## AgNbO3 in R3c
LAK results
unit cell volume (hexagonal axes, Z = 6): 384.6 Å³
volume per atom: 12.82 Å³

## HfVTi2S8 in P3m1
rVV10 results
unit cell volume (Z = 1): 239.6 Å³

## cubic Pd₆Y₂B in Fm3̄m
DFT-r2SCAN results
volume of the conventional unit cell (Z = 4): 582.5 Å³

## trigonal Sn₂HfBa₃O₉ in P3̄m1
mBEEF results
volume of the unit cell (Z = 1): 214.3 Å³
volume per atom: 14.29 Å³

## LaLu2In in P4/mmm
DFT (LDA) results
unit cell volume: 105.3 Å³
number of atoms in the cell: 4

## FeCo5 in Cm
EAM (force field) results
cell volume V: 133.9 Å³
number of formula units Z: 2

## monoclinic SnCo₂Y₂ in C2/c
DFT-r2SCAN results
cell volume: 405.4 Å³
number of formula units Z: 4

## PbSi2O5 in Pmn21
DFT-r2SCAN results
cell volume V (16 atoms): 234.4 Å³

## trigonal ZnGe₂SnO₅ in P3m1
rev-vdW-DF2 results
unit-cell volume: 134.5 Å³
number of atoms in the cell: 9
volume per atom: 14.94 Å³

## orthorhombic Cu₆Pd₅Fe in Immm
MACE-MPA-0 (machine-learned potential) results
cell volume V (24 atoms): 326.5 Å³

## orthorhombic Al₆Pt₂NiRu₃ in Cmmm
MACE-MPA-0 (machine-learned potential) results
unit cell volume: 327.1 Å³
number of formula units Z: 2

## tetragonal NiPtZr₂Ge₂ in P4̄m2
DFT-r2SCAN results
cell volume (6 atoms): 109.1 Å³

## orthorhombic MoWGe₂Si₂ in Amm2
DFT-HSE06 results
volume of the conventional unit cell: 169.0 Å³
number of formula units Z: 2

## BeF2 in Immm
DFT-r2SCAN results
unit-cell volume (Z = 12): 704.2 Å³

## orthorhombic CuRhNiZr in Pmmm
DFT-r2SCAN results
unit cell volume (4 atoms): 56.04 Å³

## tetragonal AgTeCl₅F in I4mm
DFT-r2SCAN results
cell volume V (Z = 2): 481.5 Å³
volume per atom: 30.10 Å³

## trigonal PdBaPO₆ in P312
SevenNet-0 (machine-learned potential) results
unit-cell volume: 125.9 Å³
number of atoms in the cell: 9

## trigonal Al₂GaN₃ in P3m1
PET-OMAD-S (machine-learned potential) results
volume of the unit cell (Z = 2): 129.3 Å³

## β-MoB
r2SCAN+rVV10 results
volume of the conventional unit cell (Z = 4): 82.00 Å³
volume per atom: 10.25 Å³

## orthorhombic Al₂STe₂ in Imm2
WC results
cell volume V: 282.8 Å³
number of atoms in the cell: 10

## rhombohedral SnFeF₆ in R3̄
DFT-PBEsol results
unit-cell volume (hexagonal axes, 24 atoms): 341.6 Å³

## triclinic VSn₈Hg₇Ag₁₆Se₃₂ in P1
r2SCAN+rVV10 results
cell volume: 1748 Å³
number of formula units Z: 1
volume per atom: 27.31 Å³

## trigonal Hf₂NaN₃ in P3̄m1
vdW-DF3-opt2 results
conventional cell volume: 75.56 Å³
number of atoms in the cell: 6

## antifluorite Rb₂Se
DFT-r2SCAN results
cell volume (12 atoms): 522.1 Å³